Simulation summary

zinc blende cadmium monoxide by DFT (PBE) -> unit cell volume 134.7 Å³, number of formula units Z 4
TiNbMo6 (P4/mmm) by rev-vdW-DF2 -> unit cell volume (Z = 1) 126.2 Å³